First-principles data

We ran r2SCAN+rVV10 on Al₂CuZn₃ (P6₃/mmc, #194) and found that its volume of the conventional unit cell (Z = 2) is 169.4 Å³. When Pt8Zn (R-3) is calculated with r²SCAN, the volume of the conventional unit cell (hexagonal axes) is 407.4 Å³, the number of atoms in the cell is 27 and the volume per atom is 15.09 Å³. We ran GGA-PBEsol on Ge₃Ti₄V (P3̄1m, #162) and found that its volume of the conventional unit cell is 242.7 Å³ and its number of atoms in the cell is 16. When Mg₂MnSe₃ (Imm2, #44) is calculated with r²SCAN (remark: not the ground state), the volume of the conventional unit cell (12 atoms) is 311.5 Å³. We ran CHGNet 0.3.0 (machine-learned potential) on ScTiBiAlO6 (R3) and found that its volume of the conventional unit cell (hexagonal axes) is 353.5 Å³, its number of formula units Z is 3 and its volume per atom is 11.78 Å³. We ran HSEsol on CdP₄ (cadmium tetraphosphide) (P2₁/c, #14) and found that its volume of the conventional unit cell is 200.3 Å³, its number of formula units Z is 2 and its volume per atom is 20.03 Å³. When In (indium) (P6/mmm, #191) is calculated with PET-MAD-S 1.6 (machine-learned potential), the volume of the conventional unit cell is 26.32 Å³ and the number of atoms in the cell is 1. We ran PET-OMATPES (a learned potential that was trained on r2SCAN), at its own relaxed structure and not DFT's on MgCu2 (Fd-3m) and found that its volume of the conventional unit cell (24 atoms) is 336.2 Å³ and its volume per atom is 14.01 Å³.